Q: What does SevenNet-l3i5 (machine-learned potential) give for BaCaHgBi₂ (Cmc2₁, #36)?
A: The volume of the unit cell (Z = 4) is 712.5 Å³ and the volume per atom is 35.63 Å³.

Task: estimate the PBEsol result for MgTiCuGa (Pmmm).
Answer: volume of the unit cell 61.04 Å³ and number of atoms in the cell 4

Task: estimate the r2SCAN result for ZrTi₂V (P4/mmm, #123).
Answer: cell volume V 70.86 Å³ and number of formula units Z 1

Task: estimate the r2SCAN result for La₂AgC₂ (C2/c, #15).
Answer: cell volume 443.8 Å³, number of atoms in the cell 20 and volume per atom 22.19 Å³

Task: estimate the PET-MAD-S 1.6 (machine-learned potential) result for In₃AlB₈ (P6/mmm, #191).
Answer: unit-cell volume 131.5 Å³ and number of formula units Z 1

Task: estimate the r2SCAN result for HfZrTi₂O₈ (Pm, #6).
Answer: cell volume 221.6 Å³ and number of atoms in the cell 12

Task: estimate the r2SCAN result for LaMg₂Cu₉ (P6₃/mmc, #194).
Answer: volume of the conventional unit cell (Z = 2) 353.5 Å³

Q: What does r2SCAN give for Ba₃CoN₃ (P6₃/m, #176)?
A: The unit-cell volume is 319.2 Å³ and the number of atoms in the cell is 14.

Q: What does PET-OMAD-S (machine-learned potential) give for nickel hydride (P4₂/mmc, #131)?
A: The unit cell volume (4 atoms) is 27.00 Å³.

Q: What does PET-MAD-S 1.6 (machine-learned potential) give for cubic strontium hafnate (Pm3̄m, #221)?
A: The unit-cell volume (5 atoms) is 69.70 Å³.

Q: What does r2SCAN give for RbKLiAlF₆ (Pnma, #62)?
A: The unit cell volume (Z = 4) is 504.8 Å³.

Q: What does HSE06 give for Mg₄STe₃ (Amm2, #38)?
A: The unit-cell volume is 490.3 Å³ and the number of formula units Z is 2.

Task: estimate the r2SCAN result for gallium(II) sulfide (Pnnm, #58).
Answer: cell volume V (Z = 4) 182.7 Å³

Task: estimate the MACE-MPA-0 (machine-learned potential) result for K₂H₂S (C2/c, #15).
Answer: cell volume V (Z = 4) 471.1 Å³

Q: What does PBEsol give for Y₇Zn₂H₁₀ (I4/mmm, #139)?
A: The unit cell volume (Z = 2) is 517.9 Å³.

Task: estimate the PBE result for BaNi₂Si₂ (I4/mmm, #139).
Answer: unit cell volume 196.1 Å³ and number of formula units Z 2